Calculations on tetragonal CaHLaSn (space group P4/nmm) with r²SCAN yield a magnetic moment of 0.00 μB per formula unit. With SCAN, we obtain for alpha′-CoFe a magnetic moment of 4.77 μB per formula unit.